Calculated properties

* SnMgZr₄ (I422): PET-OMat-S (machine-learned potential) cell volume V 273.0 Å³, number of formula units Z 2, volume per atom 22.75 Å³
* ZnNb₄SiC₂ (P6̄m2): DFT-HSE06 unit-cell volume 113.1 Å³, number of formula units Z 1